First-principles data

* WIr₂Pt (Ama2): r2SCAN interband ε2 (0.5 eV) 93, interband ε2 (0.75 eV) 61, interband ε2 (1 eV) 42, interband ε2 (1.25 eV) 36, interband ε2 (1.5 eV) 32, interband ε2 (2 eV) 32
* SrAu₂GeSe₄ (I222), holes: HSE06 + spin-orbit coupling Seebeck coefficient at 900 K (doping 1e+18 per cm³) 550 μV/K, Seebeck coefficient at 900 K (doping 1e+19 per cm³) 356 μV/K, Seebeck coefficient at 900 K (doping 1e+20 per cm³) 170 μV/K
* La₃NiGa₂ (Pnma): r2SCAN mean Bader basin volume (La) 26.6 Å³, mean Bader basin volume (Ni) 19.6 Å³, mean Bader basin volume (Ga) 30.0 Å³
* BiScIrO₆ (P-31c): r2SCAN log moment slope with log volume 1.06, hydrostatic bulk modulus 119 GPa
* AgFeV₂O₇ (P-1): r²SCAN+U and HSE06 strongest infrared line 741 cm-1, strongest infrared line's intensity 2827 km/mol, total infrared intensity 13921 km/mol, highest polar longitudinal frequency 1046 cm-1
* Ag5SbS4 (Cmc21), (110) surface, ending in half a plane of Ag over half a plane of S, half a plane of S, half a plane of Ag and Ag: r2SCAN calculated gap at face 1.01 eV
* ordered Sb₂Se₁.₅S₁.₅ (P2₁/m), Se vacancy, at (0.82, 0.25, 0.71) on a 2e lattice site: HSE06 (remark: further charges may be stable) transition level above valence band (+2/0) 1.11 eV, transition level below conduction band (+2/0) 0.45 eV
* V₆WRh (Cmmm): r2SCAN colour CIELAB (L*) 82, colour CIELAB (a*) 1, colour CIELAB (b*) 3, colour CIELAB (C*) 3
* TaReB (Pmma): r2SCAN bulk modulus 330 GPa
* monoclinic zirconium oxide: r²SCAN with independent particles and G0W0's gap Abbe number 43.5, spread of the onset of absorption between polarisations 0.56 eV, electronic permittivity by independent particles 4.35, limiting solar efficiency of a film 500 nm thick 0.0 %, absorption coefficient at 230 nm 0.00 per μm; vs observed: ZrO2 (tetragonal, P42/nmc): electronic permittivity = 4.9 (orientation average)
* Ca₂Zn₃In (Fmmm): r2SCAN nearest neighbours (Zn–Zn) 2.58 Å, nearest neighbours (Zn–In) 2.73 Å, nearest neighbours (Ca–Zn) 3.16 Å, nearest neighbours (Ca–In) 3.24 Å
* Zr2SiSb3 (P-4m2): r2SCAN field gradient Vzz (Zr) -1.99 ×10²¹ V/m², field gradient's asymmetry (Zr) 0.60, quadrupole coupling size (Zr) 8.47 MHz, highest NQR line (Zr) 2.39 MHz, field gradient Vzz (Si) -6.43 ×10²¹ V/m², field gradient's asymmetry (Si) 0.00
* LiGaO2 (Pna21), (010) surface, ending in LiGaO2 over LiGaO2, from the bulk band edges: r2SCAN surface ionization energy 7.19 eV
* SrCaZnBi₂ (Cmc2₁): r²SCAN+rVV10 and r²SCAN elastic constant (C11) 87.6 GPa, elastic constant (C12) 33.1 GPa, elastic constant (C13) 22.1 GPa, elastic constant (C22) 70.7 GPa, elastic constant (C23) 15.8 GPa, elastic constant (C33) 54.2 GPa
* Zn₂VN₃ (Cmc2₁), 300 K: r2SCAN cubic forces at classical thermal displacements percent of harmonic 16, four phonon percent of heat carrying phonons scattering 6, tunnelling percent of conductivity 1
* CdInSbTe (R3m), Sb vacancy: DD-RSH-CAM (remark: further charges may be stable) transition level above valence band (+3/+1) 0.29 eV, transition level below conduction band (+3/+1) 0.69 eV, transition level above valence band (+1/-1) 0.64 eV, transition level below conduction band (+1/-1) 0.34 eV
* Ti₃Ni₃GeSi₂ (10-10) surface (P-62m), film thickness 21.0 Å: HSE06 (remark: doubtful: it includes the strain energy of another functional's geometry) surface energy 2.82 J/m2
* Ti₂VGe (P4/mmm): r2SCAN density 5.87 g/cm³
* Sr₂TbCu₂GaO₇ (Ima2): r2SCAN elastic constant (C11) 187 GPa, elastic constant (C12) 76.2 GPa, elastic constant (C13) 70.4 GPa, elastic constant (C22) 239 GPa, elastic constant (C23) 88.6 GPa, elastic constant (C33) 264 GPa
* Ba3Au4Ga2 (C2/m): r2SCAN calculated band gap 0.00 eV
* La₃MnGaSe₇ (P6₃), 600 K: r²SCAN+rVV10 lattice thermal conductivity (a) 0.62 W/(m K), lattice thermal conductivity (b) 0.62 W/(m K), lattice thermal conductivity (c) 0.89 W/(m K)
* gadolinium disilicate (001) surface (P-1), O termination above O and O: r2SCAN outer atoms move out from slab middle (O) -0.42 Å
* La₅Sc₄Pt₄ (I4/m): r2SCAN calculated band gap 0.00 eV
* Ba₃ScZr₂O₉ (P-3m1): r2SCAN plasma frequency 1.45 eV, rms Fermi velocity 1.86 ×10⁵ m/s, resistivity times mean free path 46.4 ×10⁻¹⁶ Ω m², lowest plasma frequency 1.33 eV, highest plasma frequency 1.50 eV, resistivity times mean free path along best axis 43.4 ×10⁻¹⁶ Ω m²
* ZnAlF₅ (C2/c): r2SCAN field gradient Vzz (Zn) -7.74 ×10²¹ V/m², field gradient's asymmetry (Zn) 0.63, quadrupole coupling size (Zn) 22.8 MHz, highest NQR line (Zn) 6.41 MHz, field gradient Vzz (Al) 0.61 ×10²¹ V/m², field gradient's asymmetry (Al) 0.55
* Mg5Ga4Ge (P4/mmm): r2SCAN states at the Fermi level per eV per atom of its element (Ga 4s) 0.088, states at the Fermi level per eV per atom of its element (Ga 4p) 0.39, states at the Fermi level per eV per atom of its element (Ge 4s) 0.060, states at the Fermi level per eV per atom of its element (Ge 4p) 0.45
* Dy₂Au₂In (P4/mbm): r2SCAN elastic constant (C11) 130 GPa, elastic constant (C12) 75.9 GPa, elastic constant (C13) 75.1 GPa, elastic constant (C33) 116 GPa, elastic constant (C44) 46.3 GPa, elastic constant (C66) 40.6 GPa
* NiPd₂Zn (331) surface (Fm-3m): r2SCAN work function 4.48 eV
* Mg₁₄AgIn (P4/mmm): r2SCAN density 2.67 g/cm³, energy above competing phases 34 meV/atom, cohesive energy 1.85 eV/atom, states at Fermi level 0.36 per eV per atom
* BaCoS₂O₈ (C2/m): PBEsol+SOC net moment 0.25 μB/atom
* SrCaAl₂Si₂O₈F₂ (C2), (010)-plane biaxial strain: -1.5%: G0W0+BSE refractive index at 589 nm with excitons 1.704
* Cs₂Mg₂Te₃ (C2/m): r²SCAN+rVV10 density 4.13 g/cm³, energy above competing phases 38 meV/atom, cohesive energy 3.02 eV/atom